crystal  symmetry  system  theory  result
InGaSSe  R3m  (0001) biaxial strain, ε∥ = -3%, ε⊥ = 0  r2SCAN+D4  energy relative to the unstrained cell 17.94 meV/atom; mean in-plane stress, positive in tension -4.020 GPa
Cd2Zn3S2Se3  Imm2  -2.25% uniaxial strain parallel to [010]  GGA-PBEsol  energy relative to the unstrained cell 2.515 meV/atom; uniaxial stress, positive in tension -1.554 GPa
ScAlN2  Pmmn  +3% uniaxial strain parallel to [100]  BLYP  energy relative to the unstrained cell 11.25 meV/atom; uniaxial stress, positive in tension 11.47 GPa
Sc3InN4  Pmmm  under biaxial strain of -2.4% in the (010) plane  SCAN+rVV10  energy relative to the unstrained cell 22.13 meV/atom; mean in-plane stress, positive in tension -12.68 GPa
Rb2TiBrCl5  I4mm  +2.25% uniaxial strain along [110], other dimensions held  r²SCAN  energy relative to the unstrained cell 0.488 meV/atom; uniaxial stress, positive in tension 0.466 GPa
HfZrSeO5  Pm  -1.5% uniaxial strain parallel to [010]  r2SCAN+D3(BJ)  energy relative to the unstrained cell 2.849 meV/atom; uniaxial stress, positive in tension -4.496 GPa
SnSiGe2  P3m1  +3% uniaxial strain parallel to [1-100]  HSE  energy relative to the unstrained cell 9.364 meV/atom; uniaxial stress, positive in tension 3.245 GPa
PbSnSSe  R-3m  -3% biaxial strain in the (0001) plane  GGA-PBEsol  energy relative to the unstrained cell 11.96 meV/atom; mean in-plane stress, positive in tension -2.479 GPa
Ag2BiAsO6  C2  -1.2% uniaxial strain parallel to [100]  r2SCAN+SOC  energy relative to the unstrained cell 0.887 meV/atom; uniaxial stress, positive in tension -1.689 GPa
MgSc2Fe  P4/mmm  under biaxial strain of -1% in the (001) plane  SevenNet-0 (machine-learned potential)  energy relative to the unstrained cell 1.183 meV/atom; mean in-plane stress, positive in tension -0.970 GPa
Ba3HfZrTiO9  P3m1  (0001) biaxial strain, ε∥ = +2%, ε⊥ = 0  PET-OMat-S+D3(BJ) (machine-learned potential)  energy relative to the unstrained cell 13.12 meV/atom; mean in-plane stress, positive in tension 7.104 GPa
ZrMo2O8  Pmn21  +2% uniaxial strain along [010], other dimensions held  GGA-PBEsol  energy relative to the unstrained cell 1.376 meV/atom; uniaxial stress, positive in tension 1.093 GPa
Cr8Co  I4/mmm  +2.4% uniaxial strain parallel to [100]  SevenNet-l3i5 (machine-learned potential)  energy relative to the unstrained cell 2.441 meV/atom; uniaxial stress, positive in tension 2.746 GPa
Sn5GeSi4C2  Cm  under biaxial strain of +2% in the (001) plane  HSEsol  energy relative to the unstrained cell 10.48 meV/atom; mean in-plane stress, positive in tension 3.814 GPa
Sc2Ti2Ni7Pd5  I-42m  under biaxial strain of +3% in the (001) plane  MACE-MPA-0 (machine-learned potential)  energy relative to the unstrained cell 16.66 meV/atom; mean in-plane stress, positive in tension 6.091 GPa
C6H16Al2Cl4N2  P-1  +0.5% uniaxial strain parallel to [010]  rVV10  energy relative to the unstrained cell 0.020 meV/atom; uniaxial stress, positive in tension 0.110 GPa
zinc-blende ZnO  -  -1.6% uniaxial strain parallel to [110]  GGA-PBEsol  energy relative to the unstrained cell 1.276 meV/atom; uniaxial stress, positive in tension -1.780 GPa
InAlO3  R3m  +1.5% uniaxial strain along [11-20], other dimensions held  GGA-PBEsol  energy relative to the unstrained cell 2.041 meV/atom; uniaxial stress, positive in tension 4.372 GPa
ZnAl2O4 spinel  Fd-3m  -2.25% strain along the [111] axis, no transverse cell relaxation  r2SCAN+D3(BJ)  energy relative to the unstrained cell 6.282 meV/atom; uniaxial stress, positive in tension -9.687 GPa
Na2LaScSeS3  Pm  under biaxial strain of +2% in the (010) plane  r²SCAN  energy relative to the unstrained cell 5.348 meV/atom; mean in-plane stress, positive in tension 1.758 GPa
Ta5Nb  P-3m1  -0.75% uniaxial strain parallel to [0001]  SevenNet-l3i5 (machine-learned potential)  energy relative to the unstrained cell 0.106 meV/atom; uniaxial stress, positive in tension -0.250 GPa
YAl3O6  R3  +2.25% uniaxial strain along [0001], other dimensions held  WC  energy relative to the unstrained cell 4.525 meV/atom; uniaxial stress, positive in tension 6.531 GPa
Ag2TeCl6  R-3  (11-20) biaxial strain, ε∥ = +1%, ε⊥ = 0  PET-OMAD-S+D3(BJ) (machine-learned potential)  energy relative to the unstrained cell 0.634 meV/atom; mean in-plane stress, positive in tension 0.435 GPa
NbAs  I41md  sheared by +1.8% between the [100] and [001] axes  N12  energy relative to the unstrained cell 1.388 meV/atom; shear stress 1.596 GPa